First-principles data

According to r²SCAN, trigonal YCeO2S (P3m1) has an E_hull of 22 meV per atom, a cohesive energy per atom of 6.78 eV atom⁻¹ and a mass density of 5.49 g/cm^3.
According to r²SCAN, rhombohedral NpCd2CaO6 (R3) has an E_hull of 31 meV per atom, a cohesive energy per atom of 4.99 eV atom⁻¹, a mass density of 7.03 g/cm^3 and a formation energy E_f calculated with spin–orbit coupling (SOC) of -2.452 eV atom⁻¹.
According to r2SCAN+rVV10, Na3Tl3HgBr8 (R-3m) has an E_hull of 47 meV per atom, a cohesive energy per atom of 2.71 eV atom⁻¹, a mass density of 5.29 g/cm^3 and a formation energy E_f calculated with spin–orbit coupling (SOC) of -1.139 eV atom⁻¹.
According to r2SCAN+U, monoclinic Fe4P3O12 (Cc) has an E_hull of 16 meV per atom and a mass density of 3.75 g/cm^3.
At the r2SCAN+U+rVV10 level, KCu2TcCl8 (P-1) shows an E_hull of 49 meV per atom and a mass density of 3.10 g/cm^3.
According to r2SCAN+rVV10, Cs2Rb3InI6 (C2/m) has an E_hull of 36 meV per atom, a cohesive energy per atom of 2.79 eV atom⁻¹, a mass density of 3.88 g/cm^3 and a formation energy E_f calculated with spin–orbit coupling (SOC) of -1.493 eV atom⁻¹.
According to r2SCAN+rVV10, monoclinic VBi2Se4 (C2/m) has an E_hull of 39 meV per atom, a cohesive energy per atom of 3.57 eV atom⁻¹, a mass density of 7.16 g/cm^3 and a formation energy E_f calculated with spin–orbit coupling (SOC) of -0.525 eV atom⁻¹.
At the r2SCAN+rVV10 level, orthorhombic MgCsSbTe3 (Cmc2_1) shows an E_hull of 18 meV per atom, a cohesive energy per atom of 2.93 eV atom⁻¹, a mass density of 4.93 g/cm^3 and a formation energy E_f calculated with spin–orbit coupling (SOC) of -0.768 eV atom⁻¹.
According to r2SCAN+rVV10, triclinic C9H11Br2NO2 (P-1) has an E_hull of 268 meV per atom, a cohesive energy per atom of 4.54 eV atom⁻¹ and a mass density of 2.26 g/cm^3.
At the r²SCAN level, cubic ordered Ga0.25Al0.75P (P-43m) shows an E_hull of 3 meV per atom, a cohesive energy per atom of 4.08 eV atom⁻¹ and a mass density of 2.78 g/cm^3.
According to r²SCAN, cubic perovskite MgKF3 has an E_hull of 0.0 meV per atom, a cohesive energy per atom of 4.62 eV atom⁻¹ and a mass density of 3.17 g/cm^3. In experiments on it, the density is 3.151 g/cm³ (perovskite, single crystal, 298 K, bulk density).
According to r2SCAN+rVV10, orthorhombic C7H6Cl2OS (P2_12_12_1) has an E_hull of 262 meV per atom, a cohesive energy per atom of 4.64 eV atom⁻¹ and a mass density of 1.67 g/cm^3.
According to r²SCAN, K6H5Cl (C2/m) has an E_hull of 12 meV per atom, a cohesive energy per atom of 2.11 eV atom⁻¹ and a mass density of 1.56 g/cm^3.
At the r²SCAN level, Li2O2 (Pnma) shows an E_hull of 15 meV per atom, a cohesive energy per atom of 3.72 eV atom⁻¹ and a mass density of 2.37 g/cm^3. Experimentally, Li2O2 (P63/mmc) has a density of 2.3 g/cm³.
At the r2SCAN+rVV10 level, monoclinic ThPbLi2Se4 (P2/m) shows an E_hull of 39 meV per atom, a cohesive energy per atom of 4.36 eV atom⁻¹, a mass density of 6.37 g/cm^3 and a formation energy E_f calculated with spin–orbit coupling (SOC) of -1.396 eV atom⁻¹.
According to r2SCAN+rVV10, triclinic C20H17F5N2O2 (P1) has an E_hull of 336 meV per atom, a cohesive energy per atom of 4.95 eV atom⁻¹ and a mass density of 1.60 g/cm^3.
At the r²SCAN level, rhombohedral Ba2SrP2O8 (R-3m) shows an E_hull of 9 meV per atom, a cohesive energy per atom of 5.87 eV atom⁻¹ and a mass density of 4.97 g/cm^3.
According to r²SCAN, perovskite ScYO3 has an E_hull of 15 meV per atom, a cohesive energy per atom of 7.19 eV atom⁻¹ and a mass density of 4.93 g/cm^3. When ScYO3 (Pnma) is measured, the density is 4.931 g/cm³ (perovskite, from unit-cell volume).
According to r²SCAN, Co2Si-type Sr2Ge has an E_hull of 0.0 meV per atom, a cohesive energy per atom of 3.14 eV atom⁻¹ and a mass density of 4.07 g/cm^3.
According to r2SCAN+U, NaPuO3 (Pnma) has an E_hull of 70 meV per atom and a mass density of 7.63 g/cm^3.
According to r2SCAN+rVV10, orthorhombic PaPtRbSe3 (Cmcm) has an E_hull of 10 meV per atom, a cohesive energy per atom of 5.00 eV atom⁻¹, a mass density of 7.79 g/cm^3 and a formation energy E_f calculated with spin–orbit coupling (SOC) of -1.344 eV atom⁻¹.
According to r²SCAN, Cs2HgZnF6 (Fm-3m) has an E_hull of 0.0 meV per atom, a cohesive energy per atom of 3.36 eV atom⁻¹, a mass density of 6.36 g/cm^3 and a formation energy E_f calculated with spin–orbit coupling (SOC) of -2.494 eV atom⁻¹.
At the r2SCAN+rVV10 level, K3Sc2SbTe6 (C2/m) shows an E_hull of 1 meV per atom, a cohesive energy per atom of 3.61 eV atom⁻¹, a mass density of 4.59 g/cm^3 and a formation energy E_f calculated with spin–orbit coupling (SOC) of -1.185 eV atom⁻¹.
At the r²SCAN level, trigonal InCdLiCl6 (P-31c) shows an E_hull of 27 meV per atom, a cohesive energy per atom of 2.94 eV atom⁻¹ and a mass density of 3.59 g/cm^3.
At the r2SCAN+U+rVV10 level, monoclinic VTl4Br7 (C2/m) shows an E_hull of 39 meV per atom, a mass density of 6.17 g/cm^3 and a formation energy E_f calculated with spin–orbit coupling (SOC) of -0.896 eV atom⁻¹.
At the r2SCAN+rVV10 level, triclinic C12H10N2S2Sn (P-1) shows an E_hull of 313 meV per atom, a cohesive energy per atom of 4.91 eV atom⁻¹, a mass density of 1.98 g/cm^3 and a formation energy E_f calculated with spin–orbit coupling (SOC) of 0.097 eV atom⁻¹.
According to r2SCAN+U, tetragonal VCrMg30O32 (P4/mmm) has an E_hull of 22 meV per atom and a mass density of 3.72 g/cm^3.
At the r2SCAN+rVV10 level, monoclinic C12H10AgN3O5 (C2) shows an E_hull of 408 meV per atom, a cohesive energy per atom of 4.91 eV atom⁻¹ and a mass density of 2.08 g/cm^3.
According to r²SCAN, orthorhombic Cu4Bi4Se9 (Pnma) has an E_hull of 27 meV per atom, a cohesive energy per atom of 3.10 eV atom⁻¹, a mass density of 7.20 g/cm^3 and a formation energy E_f calculated with spin–orbit coupling (SOC) of -0.254 eV atom⁻¹.
At the r²SCAN level, Bi2CuAlS5 (Cmc21) shows an E_hull of 100 meV per atom, a cohesive energy per atom of 3.55 eV atom⁻¹, a mass density of 5.59 g/cm^3 and a formation energy E_f calculated with spin–orbit coupling (SOC) of -0.508 eV atom⁻¹.
According to r²SCAN, monoclinic Mg3Mo2O10H2 (P2_1/c) has an E_hull of 0.0 meV per atom, a cohesive energy per atom of 5.23 eV atom⁻¹ and a mass density of 3.38 g/cm^3.
At the r²SCAN level, monoclinic PdAcRbO3 (C2/m) shows an E_hull of 0.0 meV per atom, a cohesive energy per atom of 4.94 eV atom⁻¹, a mass density of 7.26 g/cm^3 and a formation energy E_f calculated with spin–orbit coupling (SOC) of -2.129 eV atom⁻¹.